DFT results

We ran r2SCAN+rVV10 on a-Si0.275B0.637C0.088:H (9 at.% H, 1.872 g/cm3) (remark: a learned potential made the glass) and found that its pressure is -4.3 GPa.
When amorphous Si83N17 at 2.543 g/cm³ is calculated with r2SCAN+rVV10 (remark: a learned potential made the glass), the pressure is 2.4 GPa.
We ran r2SCAN+rVV10 on a-C:H (19 at.% H, 3.125 g/cm3) (remark: a learned potential made the glass; the glass is under strong stress) and found that its pressure is 36.6 GPa.
When a-Si0.126C0.874:H (13 at.% H, 2.675 g/cm3) is calculated with r2SCAN+rVV10 (remark: a learned potential made the glass), the pressure is 9.2 GPa.